Simulation summary

Compound, Symmetry, System, Theory, Remark, Result
Mg3Ni2Zn, Fd-3m, -, r²SCAN, -, n(Ni 3d) per atom summed over filled states 9.1; centre of gravity of the occupied Ni 3d states with respect to the Fermi energy -1.62 eV; n(Zn 3d) per atom summed over filled states 10; centre of gravity of the occupied Zn 3d states with respect to the Fermi energy -7.36 eV
Fe7Co, P4/mmm, -, GGA-PBEsol, -, ħω_p (majority spin) 4.0 eV; majority-spin DOS at EF 0.71 per eV per atom; electron-phonon coupling strength in the majority-spin channel 0.25; spin-resolved λtr for the majority channel 0.27; minority-spin plasma energy 3.3 eV; density of states at the Fermi energy in the minority spin channel 0.28 per eV per atom
RuTlSn4, Cmcm, (010) surface, r²SCAN, "on (010), C nearest to Tl, O to Sn", r²SCAN co-adsorption energy of adjacent CO2 fragments 1.21 eV
CoInGaO4, Imma, -, r²SCAN+U, -, mh* along a 0.87 m_0; effective hole mass parallel to b 7.2 m_0
Ga1.875Lu0.125O3, C2/m, random alloy, r²SCAN, -, volume per atom 10.7 Å3/atom
Cd2ZnO3, Imm2, -, r²SCAN, -, main component Vzz of the EFG tensor at Cd -2.17 ×10²¹ V/m²; asymmetry parameter of the electric field gradient at Cd 0.86; main component Vzz of the EFG tensor at Zn 1.79 ×10²¹ V/m²; asymmetry parameter of the electric field gradient at Zn 0.58; magnitude of the Zn quadrupole coupling constant 5.27 MHz; highest Zn NQR frequency 1.50 MHz
BiCrO3, P2_1/c, -, r²SCAN+U, -, electron band mass 1.40 m_0
R-3m KDyS2(10-14) on I-42d CuInSe2(110), -, -, r²SCAN+rVV10 with HSE06 band edges, 4f levels left out, band offset VBM(KDyS2) − VBM(CuInSe2) -1.29 eV; band offset CBM(KDyS2) − CBM(CuInSe2) 1.13 eV